Sr₂Co₂O₅ (strontium cobalt oxide) (space group No. 5) | r2SCAN+U | effective mass of electrons: 21.00 m0
Cu₂ScO₄ (copper scandium oxide) (space group No. 15), at T = 300 K | r2SCAN | third- to second-order force ratio F3/F2 in percent at classical thermal displacements: 16 | Γ_4ph as a percentage of Γ_total for heat-carrying phonons: 3 | wave-like tunneling share of κL in percent: 3
Sc2VPO8 (space group I-4m2), at 3 GPa | PBEsol | effective mass of electrons: 1.52 m0
FrAuPaTe3 (space group Cmcm) | HSE06 | calculated band gap Eg: 1.65 eV
Sc-Ni-Be compound Sc₂Ni₂Be (space group No. 15) | r2SCAN | Ni–Be nearest-neighbor distance: 2.26 Å | Sc–Ni nearest-neighbor distance: 2.65 Å
SrMg6Al2 (space group P4/mmm) | PBEsol | ΔEf: -0.07 eV per atom
Pd₇InBi₂Te₂ (palladium indium bismuth telluride) (space group No. 139) | r2SCAN | magnitude of the Bi quadrupole coupling constant: 489 MHz | highest nuclear quadrupole resonance frequency of bismuth: 81.5 MHz
BaPtSe₂ (barium platinum selenide) (space group No. 63), (110) surface | r2SCAN+rVV10 | VBM depth below vacuum: 3.03 eV
GeP, two-dimensional structure, parallel-stacked bilayer, P on top of P | rVV10 | VBM depth below vacuum: 5.53 eV
amorphous Si-Al-O (cation ratio Si:Al = 75:25) | r2SCAN+rVV10 (remark: a learned potential made the glass) | mass density ρm: 2.300 g/cm³ | tensile modulus: 70.895 GPa | average cation coordination number: 3.995 | mean nearest-neighbour bond distance: 1.648 Å | formation energy per atom: -2.989 eV per atom
K₂Sc₆Te₉ (potassium scandium telluride) (space group No. 193) | r2SCAN+rVV10 | ΔEf: -1.44 eV per atom
La3Pd2Zn2Si4 (space group Immm) | r2SCAN | plasma frequency: 2.62 eV | r.m.s. Fermi speed: 3.57 ×10⁵ m/s | bulk resistivity × electron mean free path: 28.5 ×10⁻¹⁶ Ω m² | minimum plasma frequency: 2.02 eV | largest intraband plasma frequency: 2.89 eV | ρλ product along the best axis: 20.2 ×10⁻¹⁶ Ω m²
Ag₇Te (silver telluride) (space group No. 225) | r2SCAN | optical dielectric constant (real part, 633 nm): -17 | Im(ε) at 633 nm: 12
Cs₂IrBr₂F₄ (space group No. 139) | r2SCAN+rVV10 | effective electron mass in the c direction: 49 m0
CuBSeS (space group Cc), (20-1) surface, ending in CuS over B, from the bulk band edges | HSE06 | E_vac − E_CBM: 3.15 eV
TiNiP (titanium nickel phosphide) (space group No. 62) | r2SCAN | reflectance at a wavelength of 450 nm: 46 % | reflectance at a wavelength of 550 nm: 51 % | reflectance at a wavelength of 633 nm: 50 % | reflectance at a wavelength of 650 nm: 50 %